DFT results

r2SCAN predicts that orthorhombic MgV2O5 (space group Cmcm, #63) has a longest center-to-vertex distance in the Mg coordination polyhedron of 2.278 angstrom.

r2SCAN predicts that orthorhombic BaMg2O3 (space group Immm, #71) (P = 12 GPa) has a longest center-to-vertex distance in the Mg coordination polyhedron of 2.049 angstrom and a volume strain ε_V of -8.224 %.

r2SCAN predicts that orthorhombic Mg3MoN3 (space group Cmcm, #63) ((001)-plane biaxial strain: -0.8%) has a longest center-to-vertex distance in the Mg coordination polyhedron of 2.235 angstrom and an out-of-plane strain ε_⊥ for the (001) orientation of 0.590 %.

r2SCAN gives monoclinic MgCuAgZn6 (space group Cm, #8) ((010)-plane biaxial strain: +1.5%) a longest center-to-vertex distance in the Mg coordination polyhedron of 2.894 angstrom and an out-of-plane strain ε_⊥ for the (010) orientation of -1.903 %.